First-principles data

Mg₄N₁₂P₆Te (I4̄3m), calculated at 600 K; r2SCAN; isotopically pure lattice thermal conductivity: 11 W/(m K); isochoric heat capacity: 2.69 MJ/(m³ K); heat capacity weighted anharmonic linewidth percent of frequency: 1.4; cubic forces at classical thermal displacements percent of harmonic: 16